DFT results

We ran r2SCAN on La3NbO7 (space group Pnma) (-1.2% biaxial strain in the (100) plane) and found that its longest center-to-vertex distance in the O coordination polyhedron is 2.447 Å and its relative change in the (100) interplanar spacing is 0.966 %.

When C2H6N10O2 (space group P-1) (+1% biaxial strain in the (001) plane) is calculated with HSE06+D3, the longest center-to-vertex distance in the O coordination polyhedron is 1.303 Å and the relative change in the (001) interplanar spacing is -0.406 %.